Calculated properties

Crystal & Symmetry & Method & Remark & Result \\
\hline
PbGe$_8$C & Cm & DFT-PBEsol & - & unit-cell volume (20 atoms) 444.2 Å³ \\
Ga$_2$ZnCu$_9$ & P4/mmm & DFT (LDA) & - & unit cell volume 138.7 Å³; number of atoms in the cell 12 \\
PdMgY & P$\bar{6}$2m & DFT-r2SCAN & - & unit cell volume 194.9 Å³; number of formula units Z 3 \\
YNaS$_2$ & R$\bar{3}$m & SCAN & - & unit-cell volume (hexagonal axes) 268.7 Å³; number of formula units Z 3 \\
NbSc$_2$KO$_6$ & C2/m & MACE-MPA-0 (machine-learned potential) & - & unit cell volume 521.5 Å³; number of atoms in the cell 40 \\
LiInTe2 & R3m & DFT-PBEsol & - & cell volume (hexagonal axes, Z = 3) 381.7 Å³; volume per atom 31.81 Å³ \\
Al$_6$Cu$_6$Y & Immm & PET-OMAD-S (machine-learned potential) & - & unit cell volume 367.1 Å³; number of atoms in the cell 26 \\
GaRhZr & P6$_3$/mmc & r2SCAN+SOC & - & cell volume V (Z = 2) 98.93 Å³; volume per atom 16.49 Å³ \\
Sc$_5$CN$_4$ & I4/m & DFT-r2SCAN & - & conventional cell volume (20 atoms) 233.0 Å³ \\
Cd$_3$MgTe$_4$ & Pm$\bar{3}$m & DFT-r2SCAN & - & cell volume V 222.4 Å³; number of formula units Z 1 \\
cubic antiperovskite Na$_3$SeH & - & WC & - & cell volume V 91.86 Å³; number of formula units Z 1 \\
rock-salt ScP & Fm$\bar{3}$m & PET-OMAD-S (machine-learned potential) & - & unit-cell volume 144.4 Å³; number of formula units Z 4 \\
BaBOF$_3$ & P2$_1$/c & rev-vdW-DF2 & - & unit cell volume (Z = 4) 311.3 Å³ \\
ReF$_5$ & I4/m & DFT-r2SCAN & - & unit-cell volume 167.6 Å³; number of atoms in the cell 12; volume per atom 13.97 Å³ \\
Sn2Pb2HgSe5 & Cm & DFT-PBEsol & - & unit-cell volume 532.5 Å³; number of formula units Z 2 \\
WS3 & P4/nmm & DFT-PBEsol & - & conventional cell volume 234.1 Å³; number of formula units Z 2 \\
Co3PdSi8 & Pmmm & PET-OMat-S (machine-learned potential) & - & volume of the conventional unit cell 163.0 Å³; number of formula units Z 1; volume per atom 13.58 Å³ \\
Sr$_2$O$_3$ & C2/m & r2SCAN+rVV10 & - & unit cell volume 151.6 Å³; number of atoms in the cell 10 \\
CdTi3N2 & P63/mmc & DFT (LDA) & - & unit cell volume 144.8 Å³; number of formula units Z 2 \\
hcp Fe & P63/mmc & DFT-PBE & doubtful & volume of the unit cell (2 atoms) 20.33 Å³ \\
Mg$_2$CaAsP & P2/c & DFT-r2SCAN & - & volume of the conventional unit cell 446.6 Å³; number of formula units Z 4 \\
Hf15N16 & R-3m & r2SCAN+rVV10 & - & volume of the unit cell (hexagonal axes, Z = 3) 1108 Å³ \\
MnCu3Zn12 & P4/mmm & DFT-r2SCAN & - & unit cell volume 212.8 Å³; number of atoms in the cell 16 \\
Fe4Co & C2/m & MEAM (force field) & - & volume of the conventional unit cell 116.6 Å³; number of formula units Z 2 \\